PtCu$_{5}$Ti$_{4}$ in No. 156 was studied in DFT-PBEsol, where its unit cell volume equals 138.0 Å³, its number of formula units Z equals 1 and its volume per atom equals 13.80 Å³. NaYAs$_{2}$O$_{7}$ in No. 5 was studied in mBEEF, where its cell volume V (22 atoms) equals 320.7 Å³. Ca$_{2}$Li$_{8}$AsP$_{3}$ in No. 6 was studied in DFT-PBEsol, where its cell volume V equals 234.2 Å³ and its number of atoms in the cell equals 14. β-lithium antimonide was studied in MACE-MPA-0 (machine-learned potential), where its unit-cell volume equals 282.2 Å³ and its number of atoms in the cell equals 16. Within DFT-r2SCAN, ErCuW$_{2}$O$_{8}$ in No. 13 is found to have a volume of the conventional unit cell of 288.0 Å³ and a number of formula units Z of 2. RaAl$_{2}$Ge$_{2}$ in No. 139 was studied in DFT-r2SCAN, where its unit cell volume equals 247.6 Å³ and its number of atoms in the cell equals 10. Within DFT-PBEsol, MgPtSi in No. 129 is found to have a unit cell volume (6 atoms) of 101.5 Å³. LaNi$_{2}$Sn in No. 166 was studied in HSE12s+SOC, where its volume of the conventional unit cell (hexagonal axes, Z = 3) equals 240.2 Å³. Mg$_{3}$Pd$_{5}$AuZn$_{3}$ in No. 44 was studied in DFT-PBEsol, where its conventional cell volume (Z = 2) equals 353.8 Å³. Within DFT-PBEsol, MnPt$_{7}$ in No. 139 is found to have a unit cell volume (16 atoms) of 237.4 Å³. aluminium phosphide in No. 136 was studied in DFT-HSE06, where its unit cell volume (Z = 4) equals 171.6 Å³ and its volume per atom equals 21.44 Å³. Within PBE+D3(BJ), 2H-silicon carbide is found to have a cell volume V of 41.74 Å³, a number of atoms in the cell of 4 and a volume per atom of 10.44 Å³.